Computed values

At the DFT-HSE06 level, beta-NaFeO2-type magnesium silicon nitride shows a lattice contribution to the a-axis thermal conductivity at 300 K (HSE06 + BTE) of 53.64 W m⁻¹ K⁻¹, a lattice thermal conductivity κb at 300 K from HSE06 BTE calculations of 61.18 W m⁻¹ K⁻¹, a lattice thermal conductivity along the c axis at 300 K (BTE, HSE06) of 60.84 W m⁻¹ K⁻¹, a phonon MFP at 50% of cumulative κL at 300 K from the HSE06 Boltzmann transport equation of 215.6 nm, an average isotopically pure lattice thermal conductivity at 300 K (BTE, HSE06) of 61.25 W m⁻¹ K⁻¹ and a fraction of the scattering of heat-carrying phonons arising from four-phonon (4ph) processes in an HSE06 Boltzmann transport calculation at 300 K of 2.1 %. Experimentally, it has a thermal conductivity of 21.9 W/(m K) (ceramic).
At the DFT-HSE06 level, SrMg2O3 in Immm shows a lattice contribution to the a-axis thermal conductivity at 300 K (HSE06 + BTE) of 9.56 W m⁻¹ K⁻¹, a lattice thermal conductivity κb at 300 K from HSE06 BTE calculations of 12.64 W m⁻¹ K⁻¹, a lattice thermal conductivity along the c axis at 300 K (BTE, HSE06) of 8.67 W m⁻¹ K⁻¹, a phonon MFP at 50% of cumulative κL at 300 K from the HSE06 Boltzmann transport equation of 9.8 nm, an average isotopically pure lattice thermal conductivity at 300 K (BTE, HSE06) of 10.51 W m⁻¹ K⁻¹ and a fraction of the scattering of heat-carrying phonons arising from four-phonon (4ph) processes in an HSE06 Boltzmann transport calculation at 300 K of 10.2 %.